Simulation summary

1. TaCo₃ (space group R-3m, rhombohedral): DFT-r2SCAN cell volume V (hexagonal axes) 426.2 Å³, number of atoms in the cell 36
2. La₃ZnGa₂ (space group P4/mmm, tetragonal): DFT (LDA) volume of the conventional unit cell 150.5 Å³, number of atoms in the cell 6
3. CdFeCoSb₂P₆O₂₄ (space group R3, rhombohedral): PET-OMat-S (machine-learned potential) unit cell volume (hexagonal axes) 1373 Å³, number of formula units Z 3
4. CdSbAs (space group P3m1, trigonal): DFT-r2SCAN unit cell volume (3 atoms) 74.95 Å³
5. Mo2CuAl (space group I4/mmm): DFT-PBEsol unit cell volume 113.3 Å³, number of formula units Z 2, volume per atom 14.17 Å³
6. AlFeCoNi (space group I4/mmm, tetragonal): EAM (force field) volume of the unit cell (16 atoms) 195.3 Å³
7. KCuF4 (space group P21/m): DFT-r2SCAN cell volume (24 atoms) 342.2 Å³, volume per atom 14.26 Å³
8. TiMnAl₂ (space group P4/mmm, tetragonal): DFT-r2SCAN cell volume (4 atoms) 60.49 Å³
9. TlSrUCl₆ (space group P-31c, trigonal): r2SCAN+U conventional cell volume 635.0 Å³, number of formula units Z 2
10. Na₃Mn₂BiO₆ (space group C2, monoclinic): DFT-r2SCAN unit cell volume 292.7 Å³, number of atoms in the cell 24, volume per atom 12.20 Å³
11. Mn₂GeSe₄ (space group Cmmm, orthorhombic): MACE-MPA-0 (machine-learned potential) (remark: not the ground state) volume of the unit cell (Z = 2) 301.5 Å³, volume per atom 21.53 Å³
12. tin ditelluride (space group P-3m1, trigonal): PET-OMAD-S (machine-learned potential) cell volume 89.60 Å³, number of atoms in the cell 3
13. Rb₂SeCl₆ (space group Fm-3m, cubic): DFT-PBEsol unit cell volume (36 atoms) 990.3 Å³
14. LAO (space group Imma, orthorhombic): HSE12 unit cell volume (20 atoms) 215.4 Å³
15. FeNi₅ (space group P-3m1, trigonal): EAM (force field) cell volume 66.00 Å³, number of formula units Z 1
16. Ni₂AuCu₃ (space group P4/mmm, tetragonal): DFT-PBEsol conventional cell volume 71.53 Å³, number of formula units Z 1
17. CsMgP (space group P4/nmm): SCAN volume of the conventional unit cell 173.8 Å³, number of formula units Z 2
18. Al2CO (space group P-6m2): DFT-PBE cell volume (Z = 1) 42.75 Å³
19. AgCuAl (space group P-3m1): DFT-r2SCAN unit cell volume 86.51 Å³, number of atoms in the cell 6
20. Cr2In (space group I4/mmm): DFT-HSE06 conventional cell volume 85.25 Å³, number of formula units Z 2
21. Sr₄AgSn₃ (space group Pmm2, orthorhombic): DFT-r2SCAN unit cell volume 276.9 Å³, number of formula units Z 1
22. MgCu2-type BaPt₂: DFT-r2SCAN unit-cell volume (24 atoms) 510.3 Å³
23. rutile tungsten dioxide (space group P4₂/mnm, tetragonal): DFT-PBE conventional cell volume (6 atoms) 67.85 Å³
24. Mg₃CdF₈ (space group C2/m, monoclinic): DFT-PBE unit cell volume (24 atoms) 298.1 Å³